DFT results

DFT (r2SCAN) gives Ag2In (C2/c) a volume of the unit cell (12 atoms) of 226.9 Å³.
DFT (PBE) gives Cd6SSe2Te3 (C2) a volume of the unit cell (Z = 2) of 636.8 Å³.